With HSE, we obtain for O-site F adjacent to O-site F in romarchite (tin monoxide) a binding energy of the complex for p-type limit, E_F = E_v (isolated defects minus complex) of -0.14 eV, a binding energy of the complex for E_F = E_v + E_g/2 (isolated defects minus complex) of -0.14 eV, a binding energy of the complex for n-type limit, E_F = E_c (isolated defects minus complex) of -0.14 eV and a binding energy of the complex for neutral pair from neutral constituents (isolated defects minus complex) of -0.14 eV.
With HSE06 with spin–orbit coupling, we obtain for electrons in ScNb3(PO4)6 (R3) (remark: The electrons are so heavy that they may hop rather than move in bands, which the calculation assumes) a thermopower S with 1e+18 carriers/cm³ at 900 K of -795 μV/K, a thermopower S with 1e+19 carriers/cm³ at 900 K of -597 μV/K, a thermopower S with 1e+20 carriers/cm³ at 900 K of -398 μV/K and a thermopower S with 1e+21 carriers/cm³ at 900 K of -197 μV/K.
Calculations on Ge(111) covered by V₃Pt with r²SCAN yield an energy per unit interface area of 0.79 J/m^2.
With GGA-PBEsol, we obtain for strontium aluminum tantalate (Sr₂AlTaO₆) (I4/m, no. 87) a calculated direct band gap of 3.663 eV.
With HSE, we obtain for Hg7CdGa16O32 (P-43m) (carriers: electrons) a minimum eigenvalue of the electron effective mass tensor at the HSE06 level of 0.22 m0, a HSE06 electron effective mass along the heaviest direction of 0.22 m0, an assured conduction-band density of states effective mass at the HSE06 level of 0.22 m0, a N_v*K* (electrons, HSE06) of 1, an assured Fermi surface complexity factor for electrons from HSE06 of 1 and a HSE06 minimum same-k energy spacing from the lowest conduction band to the next near the conduction band minimum (up to 5 eV) of 3.05 eV.
With r²SCAN, we obtain for HfTi2C (Cmmm) a reflectance at 450 nm of 44 %, a reflectance at 550 nm of 49 %, a reflectance at 633 nm of 55 % and a reflectance at 650 nm of 55 %.
With r2SCAN+rVV10, we obtain for Sr₄LaTe₅ (I4/m, no. 87) a rigidity modulus of 25 GPa and a modulus of elasticity of 61 GPa.
With r2SCAN+rVV10, we obtain for Tl2TeI2Br4 (I4/m) an energy above the convex hull of 5 meV/atom, a crystal binding energy relative to isolated atoms of 2.38 eV atom⁻¹, a ρ of 5.92 g/cc and a ΔE_f with SOC of -0.548 eV atom⁻¹.
Calculations on MgZr2In (Cmmm) with GGA-PBEsol yield a cell volume per atom of 21.1 Å^3/atom.
With evGW0@r2SCAN, we obtain for Li2Ba2ZrS5 (C2/m) (-1% biaxial strain in the (001) plane) a calculated band gap E_g of 2.48 eV.
Calculations on the (100) face of Zn₂AlO₂N (Cmc2₁, no. 36) (terminated by ZnO over AlN) with r²SCAN yield a position of filled surface states above the valence band edge of 0.11 eV and an azimuthally averaged tensile surface stress of -0.9 N/m.
Calculations on Am2PN4 (Pnma) with r²SCAN yield an americium 6d occupation number per atom of 1.4, an occupied Am 6d band centre relative to E_F of -3.80 eV, an americium 5f occupation number per atom of 6.2, an occupied Am 5f band centre relative to E_F of -1.05 eV, a phosphorus 3p occupation number per atom of 1.1 and an occupied P 3p band centre relative to E_F of -5.68 eV.
With r2SCAN+U, we obtain for Rb₂MnU₃O₁₁ (R-3c, no. 167) a size of the spin moment per manganese atom with spin-orbit interaction included of 4.28 μ_B and a total spin moment M_spin with spin–orbit coupling (SOC) of 4.99 μB per formula unit.
With r2SCAN+rVV10, we obtain for C3H13CaO11P (P21) an electric field gradient V_zz at Ca of 1.26 ×10²¹ V/m², a Ca quadrupolar asymmetry parameter η_Q of 0.48, a magnitude of the Ca quadrupole coupling constant of 1.24 MHz, a frequency of the uppermost Ca NQR line of 0.260 MHz, an electric field gradient V_zz at P of -5.12 ×10²¹ V/m² and a P quadrupolar asymmetry parameter η_Q of 0.65.
Calculations on CsRbSnCl₆ (P312, no. 149) with r2SCAN+rVV10 yield an effective mass of conduction electrons within the a–b plane of 1.4 m0 and an electron effective mass along the c axis of 1.1 m0.
With mBEEF, we obtain for NbTaInC (P-3m1, no. 164) a cell volume per atom of 15.4 Å^3/atom.